Computed values

Task: estimate the r2SCAN+U result for FeAsO2Cl (space group P2_1/m, monoclinic).
Answer: calculated band-gap energy 2.77 eV

Task: estimate the r2SCAN meta-GGA result for the 119Sn Mössbauer spectrum of SnNi9Mn2 (space group P4/mmm, tetragonal).
Answer: chemical isomer shift of tin relative to SnO2 or CaSnO3 1.37 mm/s, QS(Sn) -0.13 mm/s, electric field gradient V_zz at Sn 1.54 ×10²¹ V/m² and (V_xx − V_yy)/V_zz at the Sn site 0.00